Computed values

WC run on tetragonal zirconia finished: unit cell volume (6 atoms) = 66.93 Å³
DFT (PBE) run on matlockite-type BaFCl in P4/nmm finished: volume of the conventional unit cell = 143.4 Å³, number of formula units Z = 2
DFT (PBEsol) run on triclinic Mg₂Zn₃CdSe₆ in P1 finished: cell volume (Z = 1) = 294.1 Å³
r²SCAN+rVV10 run on monoclinic C₉H₇Br₂NO₂ in Cc finished: unit cell volume (84 atoms) = 956.8 Å³
HSE06 hybrid DFT run on rhombohedral In₃Al₂Sb₂As₃ in R3m finished: unit cell volume (hexagonal axes, 30 atoms) = 862.0 Å³, volume per atom = 28.73 Å³
r²SCAN+rVV10 run on trigonal ZnSnO in P3m1 finished: cell volume (12 atoms) = 200.5 Å³, volume per atom = 16.71 Å³
PET-OMAD-S (machine-learned potential) run on half-Heusler TaIrSn finished: conventional cell volume = 234.6 Å³, number of atoms in the cell = 12
DFT (PBEsol) run on orthorhombic Hf₂WTiO₈ in Imm2 finished: unit cell volume (Z = 2) = 279.8 Å³
MACE-MPA-0 (machine-learned potential) run on rhombohedral HfAlS₂ in R3̄m finished: cell volume (hexagonal axes, 12 atoms) = 245.3 Å³, volume per atom = 20.44 Å³
HSE12s+SOC run on monoclinic Ga₃AlN₃Sb in Cm finished: volume of the conventional unit cell = 229.3 Å³, number of formula units Z = 2
DFT-LDA run on rhombohedral Pd₂TeSe₆ in R3̄ finished: conventional cell volume (hexagonal axes, 27 atoms) = 544.3 Å³, volume per atom = 20.16 Å³
r²SCAN+D3(BJ)+SOC run on rhombohedral Ru₂Rh in R32 finished: cell volume (hexagonal axes, Z = 6) = 241.2 Å³, volume per atom = 13.40 Å³
PW91 run on rhombohedral Nb₂Ta₃Ru₃ in R3̄m finished: unit cell volume (hexagonal axes) = 405.7 Å³, number of formula units Z = 3
r²SCAN+rVV10 run on InPSe3S in P1 finished: conventional cell volume (Z = 1) = 160.9 Å³, volume per atom = 26.82 Å³
MEAM (force field) run on cubic lead in Im3̄m finished: volume of the unit cell = 55.40 Å³, number of atoms in the cell = 2
DFT (PBE) run on C40 VSi2 in P6422 finished: unit cell volume (Z = 3) = 114.9 Å³
DFT-LDA run on hexagonal CaCu₂Ga₃ in P6/mmm finished: cell volume = 95.31 Å³, number of formula units Z = 1
r²SCAN+rVV10 run on hexagonal Cd₂SbTe in P6̄m2 finished: cell volume V = 108.7 Å³, number of formula units Z = 1, volume per atom = 27.18 Å³
DFT (PBEsol) run on Al4P2AsSb in Pmm2 finished: unit cell volume = 184.4 Å³, number of atoms in the cell = 8, volume per atom = 23.05 Å³
DFT (PBEsol) run on tetragonal LiCa₂NS in P4/mmm finished: unit-cell volume = 86.10 Å³, number of formula units Z = 1
DFT-LDA run on trigonal Ge₂SiC in P3m1 finished: unit cell volume (Z = 2) = 138.0 Å³
DFT-LDA run on cadmium germanium phosphide chalcopyrite finished: unit-cell volume (16 atoms) = 348.8 Å³
DFT (PBEsol) run on trigonal K₃Ta₂PO₉ in P3̄m1 finished: cell volume (Z = 1) = 167.1 Å³, volume per atom = 11.14 Å³
r2SCAN meta-GGA run on orthorhombic Mn₂CoRh in Immm finished: unit cell volume (Z = 2) = 104.8 Å³